DFT results

r2SCAN gives Sc2Re3Al (space group P6_3/mmc, #194) a shear modulus of 75 GPa and a Young's modulus of 198 GPa.
r2SCAN predicts that Pb3Ge2Se6 (space group R-3c) has a shear modulus of 8 GPa and a Young's modulus of 22 GPa.
r2SCAN gives Ba5Al5Ge (space group P-6m2) a shear modulus of 18.8 GPa, a Young's modulus of 47.3 GPa, a Poisson ratio of 0.26, a density of 4.29 g/cm³, a hydrostatic bulk modulus of 32.2 GPa and a universal anisotropy index of 0.06.
r2SCAN gives PrCuIn (space group P-62m) a shear modulus of 30.7 GPa, a Young's modulus of 80.7 GPa, a Poisson ratio of 0.31, a density of 7.74 g/cm³, a hydrostatic bulk modulus of 72.3 GPa and a universal anisotropy index of 1.3.
r2SCAN predicts that Y2Sc5 (space group C2/m, #12) has a shear modulus of 27.0 GPa, a Young's modulus of 68.2 GPa, a Poisson ratio of 0.26, a density of 3.45 g/cm³, a hydrostatic bulk modulus of 47.9 GPa and a universal anisotropy index of 1.3.
r2SCAN gives Sr2Ag3Ge (space group Pmm2, #25) a shear modulus of 20.2 GPa, a Young's modulus of 52.6 GPa, a Poisson ratio of 0.30, a density of 6.10 g/cm³, a hydrostatic bulk modulus of 39.7 GPa and a universal anisotropy index of 0.82.
PBEsol gives Ca2Y3Bi4Hf3O8 (space group Amm2, #38) a shear modulus of 33 GPa and a Young's modulus of 86 GPa.
r²SCAN+U gives MnV3O6 (space group P1, #1) a shear modulus of 78 GPa and a Young's modulus of 208 GPa.
r2SCAN predicts that CrFe2Rh (space group I-4m2, #119) has a shear modulus of 67.6 GPa, a Young's modulus of 178 GPa, a Poisson ratio of 0.32, a density of 8.53 g/cm³, a hydrostatic bulk modulus of 162 GPa and a universal anisotropy index of 1.5.
r2SCAN gives YAg7Al5 (space group Imm2) a shear modulus of 43.4 GPa, a Young's modulus of 114 GPa, a Poisson ratio of 0.31, a density of 7.18 g/cm³, a hydrostatic bulk modulus of 101 GPa and a universal anisotropy index of 0.38.
r²SCAN+rVV10 predicts that Sr3TeS2 (space group P-3m1, #164) has a shear modulus of 30.9 GPa, a Young's modulus of 76.1 GPa, a Poisson ratio of 0.23, a density of 4.16 g/cm³, a hydrostatic bulk modulus of 47.2 GPa and a universal anisotropy index of 0.61.
r2SCAN predicts that La2Ir4AlGe3 (space group P-4m2, #115) has a shear modulus of 47.5 GPa, a Young's modulus of 130 GPa, a Poisson ratio of 0.36, a density of 11.5 g/cm³, a hydrostatic bulk modulus of 158 GPa and a universal anisotropy index of 0.43.
PBEsol predicts that Zr3Ti2Si3 (space group P6_3/mcm, #193) has a shear modulus of 96 GPa and a Young's modulus of 235 GPa.
r2SCAN predicts that Ba4PdAu3 (space group Pmm2) has a shear modulus of 14.1 GPa, a Young's modulus of 37.1 GPa, a Poisson ratio of 0.31, a density of 7.85 g/cm³, a hydrostatic bulk modulus of 33.2 GPa and a universal anisotropy index of 0.27.
r²SCAN+rVV10 predicts that RhIrSe3 (space group P2_1/c, #14) has a shear modulus of 74 GPa and a Young's modulus of 191 GPa.
r2SCAN gives MgBe2H6 (space group C2/c, #15) a shear modulus of 26 GPa and a Young's modulus of 62 GPa.